Calculations on the thallium barium lanthanum oxide TlBa2LaO5 (#36) with DFT (r2SCAN) yield a mean Bader basin volume (Tl) of 18.4 Å³, a mean Bader basin volume (Ba) of 23.6 Å³, a mean Bader basin volume (La) of 18.6 Å³ and a mean Bader basin volume (O) of 15.5 Å³.